{"compound": "cubic C(100)/AgBr(100) junction", "method": "r2SCAN+rVV10", "closest atomic contact across the interface [Å]": 2.00}
{"compound": "C3MgS6Ta6", "space_group": "C2/m", "method": "r²SCAN", "remark": "metallic, and in good metals electrons carry most of the heat", "B/G ratio": 1.60, "P-wave velocity V_P [km s⁻¹]": 4.74, "transverse sound velocity [km s⁻¹]": 2.77, "Debye sound velocity v_D [km s⁻¹]": 3.07, "Debye characteristic temperature [K]": 364, "lower limit of lattice thermal conductivity [W/(m·K)]": 0.90}
{"compound": "L21 Co2GaNb", "method": "r²SCAN", "absorption cross section per unit volume of a small sphere in water from 400 to 700 nm [μm²/μm³]": 5.2, "absorption cross section per unit volume of a small sphere in water from 700 to 1350 nm [μm²/μm³]": 2.4}
{"compound": "intermetallic Ca3La2Au2", "space_group": "C2/m", "method": "r²SCAN", "density of electronic states at ε_F [per eV per atom]": 0.78}
{"compound": "intermetallic Sc4Sn3", "space_group": "I-43d", "method": "r2SCAN+rVV10", "modulus of rigidity [GPa]": 44, "elastic modulus (E) [GPa]": 111}
{"compound": "Ag2CaO12P4", "space_group": "P4/nbm", "method": "r²SCAN", "vib. free energy (50 K) [meV/atom]": 88, "vib. free energy (100 K) [meV/atom]": 86, "vib. free energy (200 K) [meV/atom]": 76, "vib. free energy (298 K) [meV/atom]": 60, "vib. free energy (600 K) [meV/atom]": -23, "vib. free energy (1000 K) [meV/atom]": -184}
{"compound": "ordered GaAs0.875P0.125", "space_group": "F-43m", "method": "r2SCAN with spin–orbit coupling", "intrinsic carrier conc. (T = 600 K) [per cm³]": 4.6e+14, "intrinsic carrier conc. (T = 900 K) [per cm³]": 3.1e+16}
{"compound": "Bi3Te2Se", "space_group": "P-3m1", "method": "r2SCAN+rVV10", "colour parameter L*": 85, "color coordinate a*": -1, "CIELAB b*": -5, "CIELAB chroma": 5}
{"compound": "CaSi2 on AlGaN2(000-1)", "method": "r²SCAN", "interfacial energy σ [J/m2]": 0.11}
{"compound": "intermetallic CoNi", "space_group": "P-6m2", "method": "r²SCAN", "ε″ (interband, 3 eV)": 12, "ε″ (interband, 5 eV)": 4.2}
{"compound": "intermetallic Ba2Pd2Ag15", "space_group": "R-3m", "method": "r²SCAN", "density of electronic states at ε_F [per eV per atom]": 0.31}
{"compound": "Rb2CoCl4 (rubidium cobalt chloride)", "space_group": "Pnma", "method": "HSE", "computed energy gap [eV]": 4.54}